Compound	Space group	Case	Functional	Remark	Result
BiSiTe₃	P3̄1m	nitrogen-for-tellurium substitution (NTe)	r²SCAN+rVV10 with HSE06 band edges	-	transition level above valence band (0/-1) 0.02 eV; transition level below conduction band (0/-1) 1.16 eV
Ti₅Fe₄Ir	P4/mmm	-	r2SCAN	-	theoretical band gap with spin-orbit coupling 0.00 eV
Nd4Sb3	I-43d	-	r²SCAN+rVV10	metallic, and in good metals electrons carry most of the heat	electronic thermal conductivity by Wiedemann Franz at 300 K (r2SCAN) 5.2 W/(m K); bulk over shear modulus 2.02; longitudinal sound speed 3.87 km/s; transverse sound speed 2.11 km/s; mean sound speed 2.35 km/s; Debye temperature 225 K; minimum lattice thermal conductivity 0.46 W/(m K)
CaAuSb	P6₃/mmc	-	r²SCAN+rVV10	-	shear modulus 29.5 GPa; Young's modulus 76 GPa
RuPt2	P-3m1	-	RPA@r²SCAN	-	formation energy 0.0 eV/atom
Sc2MgO	R-3m	-	r2SCAN	-	plasma frequency 3.10 eV; rms Fermi velocity 3.10 ×10⁵ m/s; resistivity times mean free path 17.6 ×10⁻¹⁶ Ω m²; lowest plasma frequency 2.66 eV; highest plasma frequency 3.29 eV; resistivity times mean free path along best axis 16.2 ×10⁻¹⁶ Ω m²
junction between β-AlIn₀.₂₅Ga₀.₇₅O₃ and β-(Al₀.₃₇₅Ga₀.₆₂₅)₂O₃ grown on β-Ga₂O₃(001)	-	-	a dielectric-dependent hybrid+SOC	this method failed a lab check: barrier for holes	hole barrier from the first layer into the second -0.096 eV
C₁₉H₁₅ClN₂O	P1̄	-	r²SCAN+rVV10	-	mean Bader basin volume (C) 10.3 Å³; mean Bader basin volume (H) 6.4 Å³; mean Bader basin volume (O) 13.7 Å³; mean Bader basin volume (N) 12.6 Å³; mean Bader basin volume (Cl) 30.8 Å³
CaIrF₆	R3̄	-	r2SCAN	-	magnetic moment 0.1 μB/atom
barium pyrovanadate	P1̄	neutral vanadium vacancy (Vac_{V}), 2i, frac. coords. 0.23 0.4 0.6, μ_V at the V-rich limit	r2SCAN	-	unrelaxed formation energy 16.77 eV; change of net moment 1 μB
P63/mmc Ru(0001) on Pnma LaCrO3(110)	-	-	r²SCAN+rVV10	this method failed a lab check: work of separation	work of separation 1.60 J/m²
Ba₂CeFeO₆	Fm3̄m	-	r²SCAN+U	-	mean Bader charge (Ba) 1.59 e; mean Bader charge (Ce) 2.29 e; mean Bader charge (Fe) 1.96 e; mean Bader charge (O) -1.24 e